monoclinic SrSb2 (P21/m, #11), (001) surface plane, terminated by Sb over Sr by r2SCAN+rVV10 => electron work function 2.97 eV
SrRhAs (P63/mmc), (11-20) surface, 6.2 Å film by LDA => electron work function 2.94 eV